Computed values

r2SCAN meta-GGA run on Ti4MoRe5 [P4/mmm] finished: bulk modulus B = 257 GPa
MACE-MPA-0 (machine-learned potential) run on Rh₆FeIr [P3̄m1], 2/2 superlattice finished: bulk modulus B = 259 GPa
r2SCAN+rVV10 run on MgZnSe2 [Pmn21] finished: bulk modulus B = 58 GPa
GGA-PBEsol run on Ir₂Cu₂Rh [C2/m] (remark: doubtful: it relaxed to a cell whose proportions differ from the given one's by over 8%) finished: bulk modulus B = 268 GPa